First-principles data

Cu2ZrSe3 (C2/m, #12)
functional: r2SCAN
cell volume V (24 atoms): 509.3 Å³
volume per atom: 21.22 Å³

LuIrGe2 (Immm, #71)
functional: r2SCAN
unit cell volume (32 atoms): 589.4 Å³

rock-salt zirconium carbide (Fm-3m, #225)
functional: PBEsol
unit cell volume (8 atoms): 101.9 Å³

Zn4SnSiO8 (I-4, #82)
functional: PBEsol
cell volume (28 atoms): 345.4 Å³

Pd (palladium) (Fm-3m, #225)
functional: PBE+rVV10L
cell volume V: 60.22 Å³
number of atoms in the cell: 4

V4Cu5O12 (C2/c, #15)
functional: r2SCAN
unit cell volume (Z = 4): 870.4 Å³

α-BaCu2Se2
functional: MACE-MPA-0 (machine-learned potential)
unit-cell volume (Z = 4): 448.8 Å³
volume per atom: 22.44 Å³

Fe4CoAs2Se2 (Cm, #8)
functional: r2SCAN
unit cell volume (18 atoms): 293.8 Å³

V6Cr5In (Immm, #71)
functional: HSE06
volume of the conventional unit cell: 307.6 Å³
number of atoms in the cell: 24

CaP6 (Pm-3m)
functional: PBEsol
conventional cell volume (7 atoms): 180.5 Å³

Sr3Cu2Tc3O10 (P-1, #2)
functional: r2SCAN+U
conventional cell volume (36 atoms): 446.0 Å³

Ba2SnO2S2 (P2_1/m, #11)
functional: MACE-MPA-0 (machine-learned potential)
cell volume V: 344.3 Å³
number of atoms in the cell: 14
volume per atom: 24.60 Å³

HfTa (Pm-3m)
functional: HSE06
cell volume (Z = 1): 40.10 Å³

NiMoF6 (R-3, #148)
functional: vdW-DF2
cell volume V (hexagonal axes): 318.2 Å³
number of formula units Z: 3

HfPtPdAg (I-4m2)
functional: PBEsol
volume of the conventional unit cell: 129.4 Å³
number of formula units Z: 2

TaCuSi (Pnma, #62)
functional: r2SCAN
unit cell volume: 165.1 Å³
number of formula units Z: 4
volume per atom: 13.76 Å³

Au3In (Pmmn, #59)
functional: PBEsol
volume of the unit cell (8 atoms): 143.2 Å³

Zr3GaAl3 (C2/m, #12)
functional: r2SCAN
unit-cell volume (28 atoms): 534.5 Å³

AgSe3 (Im-3m, #229)
functional: PET-OMat-S (machine-learned potential)
unit cell volume (Z = 2): 171.8 Å³

rock-salt tin telluride (Fm-3m, #225)
functional: PBE
cell volume (Z = 4): 263.3 Å³

Zr4Co2C (Fd-3m, #227)
functional: r2SCAN
volume of the conventional unit cell: 1850 Å³
number of atoms in the cell: 112

LiFe3Co3P4 (P-6m2, #187)
functional: r2SCAN
unit cell volume (11 atoms): 126.1 Å³

Pb2LaNbO6 (I4/m)
functional: MACE-MPA-0 (machine-learned potential)
volume of the conventional unit cell: 314.8 Å³
number of atoms in the cell: 20

gibbsite (aluminum hydroxide)
functional: r2SCAN+rVV10
cell volume V: 413.3 Å³
number of formula units Z: 8